Computed values

Compound  Symmetry  Theory  Result
Y₂RuIr  Fm3̄m  r²SCAN  electronic density of states N(E_F) with SO coupling 0.45 per eV per atom; SOC-corrected cohesive energy 5.77 eV atom⁻¹
Sr2Au4In2Al  I4/mmm  r²SCAN  electronic density of states N(E_F) with SO coupling 0.35 per eV per atom
AuIBr  P-1  r²SCAN+rVV10  electronic density of states N(E_F) with SO coupling 0.51 per eV per atom
Ca₅Au₄Bi  P4/mmm  r²SCAN  electronic density of states N(E_F) with SO coupling 0.50 per eV per atom
Ca₂Cu₄GeSb₃  P4̄m2  r²SCAN  electronic density of states N(E_F) with SO coupling 0.28 per eV per atom
Fe₂RuIr₉  P4/mmm  r²SCAN  electronic density of states N(E_F) with SO coupling 0.81 per eV per atom; SOC-corrected cohesive energy 6.15 eV atom⁻¹
Y₃ZrIr₈  R3m  r²SCAN  electronic density of states N(E_F) with SO coupling 0.51 per eV per atom; SOC-corrected cohesive energy 6.59 eV atom⁻¹
AuGaSn₃  C2/c  r²SCAN  electronic density of states N(E_F) with SO coupling 0.40 per eV per atom
YAu2Sb  R3m  r²SCAN  electronic density of states N(E_F) with SO coupling 0.18 per eV per atom
NiMnTe3  R-3  r²SCAN  electronic density of states N(E_F) with SO coupling 0.60 per eV per atom